Calculated properties

[r²SCAN] tetragonal perovskite TiSnO3: ε_elec from r2SCAN = 6.12
[r²SCAN] anti-Ruddlesden-Popper Ca4Sb2O (space group I4/mmm, tetragonal): ε_elec from r2SCAN = 7.69